Simulation summary

We ran DFT (r2SCAN) on Th2(BO4)(PO4) [P2_1/c, No. 14] and found that its energy above the ground-state hull is 0.0 meV per atom, its E_coh is 7.06 eV atom⁻¹, its D_calc is 7.73 g/cm3 and its formation energy with SOC is -3.379 eV atom⁻¹. Experiment gives it a density of 7.82 g/cm³ (monoclinic, single crystal, calculated from X-ray cell). We ran r²SCAN+U+rVV10 on CuAl(SO4)2Cl·14H2O [P-1, No. 2] and found that its energy above the ground-state hull is 1 meV per atom and its D_calc is 1.90 g/cm3. Experimentally, it has a density of 1.83 g/cm³ (aubertite, calculated from X-ray cell).